Calculated properties

Crystal, Space group, Functional, Imaginary dielectric function ε_2 (interband only) at 3 eV, Imaginary dielectric function ε_2 (interband only) at 5 eV
LiTa3B8, "P6/mmm, no. 191", DFT-r2SCAN, 13, 7.6
Co3NiB4, "Pm, no. 6", DFT-r2SCAN, 9.2, 11